Computed values

We ran PBEsol on Nb2Si3C5 [I-4m2, No. 119] ((001) biaxial strain, ε = -2.4%) and found that its DOS within ~0.2 eV of E_F is 0.266 states/eV per atom, its ΔE vs. the undeformed cell is 14.72 meV per atom and its half-trace of the in-plane stress tensor (compression negative) is -8.510 GPa.

When MnNi7 [Fm-3m] is calculated with WC, the DOS within ~0.2 eV of E_F is 1.249 states/eV per atom, the spin polarisation in the vicinity of the Fermi level is -56.64 % and the highest spin moment of any atom is 3.144 Bohr magnetons.

When the HfNi2Ga(110) surface [Fm-3m, No. 225] (4.2-Å-thick slab) is calculated with r2SCAN, the DOS within ~0.2 eV of E_F is 0.862 states/eV per atom.

When YNi3Ag2 [P6/mmm] is calculated with HSE06, the DOS within ~0.2 eV of E_F is 0.431 states/eV per atom.

When the LaPdNiSb2(100) surface [P4/nmm, No. 129] (4.6-Å-thick slab) is calculated with r2SCAN+rVV10, the DOS within ~0.2 eV of E_F is 0.515 states/eV per atom.

We ran PBEsol+SOC on Co6SiSb [P4/mmm, No. 123] and found that its DOS within ~0.2 eV of E_F is 1.415 states/eV per atom, its highest spin moment of any atom is 0.587 Bohr magnetons and its magnitude of the largest atomic orbital magnetic moment is 0.036 Bohr magnetons.

When TiZrVSe6 [R3, No. 146] is calculated with r2SCAN+rVV10, the DOS within ~0.2 eV of E_F is 0.372 states/eV per atom, the spin polarisation in the vicinity of the Fermi level is 68.82 % and the highest spin moment of any atom is 1.435 Bohr magnetons.

We ran r2SCAN on LaPd2Al [P63/mmc] and found that its DOS within ~0.2 eV of E_F is 0.525 states/eV per atom.

When Nb5Ta2 [R-3m, No. 166] is calculated with r2SCAN+rVV10, the DOS within ~0.2 eV of E_F is 1.374 states/eV per atom.

We ran LDA on cobalt carbodiimide (CoCN2) [P6_3/mmc, No. 194] and found that its DOS within ~0.2 eV of E_F is 0.347 states/eV per atom, its Hill-averaged shear modulus G_H is 77.28 GPa, its Young's modulus (Voigt–Reuss–Hill average) is 206.3 GPa, its elastic stiffness coefficient c11 is 250.7 GPa, its elastic stiffness coefficient c12 is 110.3 GPa and its elastic stiffness coefficient c13 is 192.0 GPa.

When GaCoF6 [R-3] (at 5 GPa) is calculated with r2SCAN, the DOS within ~0.2 eV of E_F is 0.630 states/eV per atom, the spin polarisation in the vicinity of the Fermi level is -100 % and the highest spin moment of any atom is 3.242 Bohr magnetons.

When Mg2RuAl [P63/mmc] is calculated with r2SCAN, the DOS within ~0.2 eV of E_F is 0.441 states/eV per atom.

When LiSrZnF6 [P312, No. 149] is calculated with HISS, the DOS within ~0.2 eV of E_F is 0.959 states/eV per atom.

When TiNb2Mo3 [Cmm2, No. 35] (+3.6% biaxial strain parallel to (100), zero out-of-plane strain) is calculated with LDA, the DOS within ~0.2 eV of E_F is 1.130 states/eV per atom.

When Ti2Rh3 [Immm] is calculated with r2SCAN, the DOS within ~0.2 eV of E_F is 0.689 states/eV per atom.

We ran PBEsol on Nb2CoCu [I4/mmm] and found that its DOS within ~0.2 eV of E_F is 0.892 states/eV per atom.